Simulation summary

orthorhombic TaIr (space group Cmcm); RPA@r2SCAN; energy difference ΔE with respect to the P4/mmm phase: 10.16 meV atom⁻¹
MgY2Ag (space group Fm-3m); rSCAN (remark: doubtful: it includes the strain energy of another functional's geometry); energy difference ΔE with respect to the P4/mmm phase: 45.45 meV atom⁻¹